First-principles data

According to r2SCAN with spin–orbit coupling, NdSb (Fm-3m) (remark: The undoped crystal's own electrons and holes change the coefficient by 10 μV/K or more up to 10²¹ per cm³ at 300 K, up to 10²¹ at 600 K and up to 10²¹ at 900 K, and the second set's often at heavier doping and lower temperature too. Those values, of which some even have their sign reversed, hang on the overlap, and on giving electrons and holes the same relaxation time. r2SCAN can close a real gap. In the DFT code and without spin-orbit coupling, HSE06 gives these bands no gap) has an undoped Seebeck coefficient at 300 K of -8 μV/K, an undoped Seebeck coefficient at 600 K of -15 μV/K and an undoped Seebeck coefficient at 900 K of -20 μV/K.